Computed values

| Crystal | Space group | Functional | Result |
|---|---|---|---|
| orthorhombic PbAu3Pd4 | Fmmm, no. 69 | r2SCAN meta-GGA | conventional cell volume (Z = 4) 540.5 Å³ |
| tetragonal NiMg2H4 | I-42m, no. 121 | r2SCAN meta-GGA | conventional cell volume (Z = 2) 138.0 Å³ |
| trigonal HfYGe2N5 | P3m1, no. 156 | r2SCAN meta-GGA | conventional cell volume (9 atoms) 108.5 Å³ |
| tetragonal SrBa4 | I4/m, no. 87 | GGA-PBE | conventional cell volume (10 atoms) 555.0 Å³ |
| tetragonal CdZnHf2 | P4/mmm, no. 123 | optB88-vdW | conventional cell volume 77.13 Å³; number of formula units Z 1 |
| monoclinic BiBO3 | P2_1/c, no. 14 | r2SCAN meta-GGA | conventional cell volume 262.6 Å³; number of formula units Z 4 |
| orthorhombic InAgSTe | I2_12_12_1, no. 24 | GGA-PBEsol | conventional cell volume 448.6 Å³; number of formula units Z 4 |
| tetragonal AlCuPt2 | P4/mmm, no. 123 | GGA-PBEsol | conventional cell volume 54.45 Å³; number of formula units Z 1; volume per atom 13.61 Å³ |